DFT results

Crystal	Symmetry	Method	Result
ScZrIn	No. 107	HSE12	conventional cell volume (Z = 2) 137.8 Å³
Nb2CN	Imm2	OFR2	conventional cell volume 88.66 Å³; number of atoms in the cell 8; volume per atom 11.08 Å³
Ga6NP2As3	P3m1	GGA-PBEsol	conventional cell volume (Z = 1) 238.3 Å³
Y$_{2}$BiAs	No. 123	GGA-PBE	conventional cell volume (Z = 1) 113.0 Å³
CaPd$_{2}$Sn	No. 225	r²SCAN	conventional cell volume (Z = 4) 303.8 Å³
Rb$_{2}$MgZn$_{3}$F$_{12}$	No. 166	r²SCAN	conventional cell volume (hexagonal axes) 797.6 Å³; number of formula units Z 3
gallium selenide (GaSe)	No. 12	PET-OMat-S+D3(BJ) (machine-learned potential)	conventional cell volume (Z = 4) 195.3 Å³
Pt$_{10}$NiPd	No. 8	GGA-PBEsol	conventional cell volume 354.3 Å³; number of formula units Z 2
BaAg4PSb	R3m	PET-MAD-S 1.6 (machine-learned potential)	conventional cell volume (hexagonal axes) 484.4 Å³; number of formula units Z 3
GeSiO$_{4}$	No. 65	GGA-PBEsol	conventional cell volume 104.6 Å³; number of atoms in the cell 12; volume per atom 8.713 Å³
Ga2GeO5	Pnnm	r²SCAN	conventional cell volume (Z = 4) 395.6 Å³
zincblende aluminum arsenide	-	MS2	conventional cell volume (Z = 4) 183.8 Å³; volume per atom 22.97 Å³
Ag$_{2}$SCl$_{6}$	No. 12	HISS	conventional cell volume (18 atoms) 429.8 Å³
RhCo	No. 166	GGA-PBEsol	conventional cell volume (hexagonal axes, 6 atoms) 73.28 Å³
zirconium monosulfide (ZrS)	No. 129	HSE	conventional cell volume (Z = 2) 70.71 Å³; volume per atom 17.68 Å³
Na3NpZr2N6	C2/m	r²SCAN	conventional cell volume 320.9 Å³; number of formula units Z 2; volume per atom 13.37 Å³
RuNi$_{2}$Cd	No. 225	GGA-PBE	conventional cell volume 222.1 Å³; number of atoms in the cell 16
Pd$_{3}$CuIn$_{2}$	No. 123	DFT-LDA	conventional cell volume (Z = 1) 91.33 Å³
LuZrBi	No. 139	r²SCAN	conventional cell volume (Z = 4) 307.0 Å³; volume per atom 25.58 Å³
Pd$_{3}$Ge	No. 140	r²SCAN	conventional cell volume (16 atoms) 238.2 Å³
Sc$_{2}$AsSb	No. 123	GGA-PBEsol	conventional cell volume 89.00 Å³; number of atoms in the cell 4
Ru$_{3}$Zn	No. 164	r²SCAN	conventional cell volume (Z = 2) 108.7 Å³
HfZrTi$_{2}$N$_{4}$	No. 65	DFT-LDA	conventional cell volume (16 atoms) 166.1 Å³
SrIrGa	P-6m2	r²SCAN	conventional cell volume 71.04 Å³; number of formula units Z 1